Computed values

r2SCAN predicts that tetragonal Cd2OTe (space group No. 122) has a principal EFG component Vzz at the Te site of -11.9 ×10²¹ V/m² and an asymmetry parameter of the electric field gradient at Te of 0.00.
GAM gives tetragonal In8As7Sb (space group No. 115) ((001) in-plane biaxial strain of +2.4%) an atomic volume of 32.7 Å³/atom.
r2SCAN gives tetragonal CaY2SnN (space group No. 123) an imaginary part of the interband dielectric function at 3 eV of 14 and an imaginary part of the interband dielectric function at 5 eV of 7.9.
r²SCAN+rVV10 gives monoclinic CeNdBr5 (space group No. 11) a valence-band hole effective mass at an angle of 3° to a of 4.4 m_0, a b-axis hole effective mass of 5.4 m_0 and a hole effective mass at 3° from the normal to the ab plane of 23 m_0.
r²SCAN+U predicts that ZnCoP2O7 (space group P-1) has an avg. Bader charge (Zn) of 1.45 e, an avg. Bader charge (Co) of 1.50 e, an avg. Bader charge (P) of 3.88 e and an avg. Bader charge (O) of -1.53 e.
PBE0 predicts that K2HfCl2I4 (space group C2/m) (remark: without LO-TO splitting) has a highest-frequency Γ mode without LO–TO splitting of 294 cm⁻¹.
HSE06+D3 gives trigonal Bi2Ge2Se5 (space group No. 164) a net spin moment of 0.00 μB per atom.
r²SCAN+rVV10 gives CsRb2Ag3Sb2 (space group R-3m) an energy above the ground-state hull of 0.0 meV atom⁻¹, an atomisation energy per atom of 2.61 eV/atom, a mass density of 5.38 g/cm³ and a ΔEf with SOC of -0.415 eV/atom.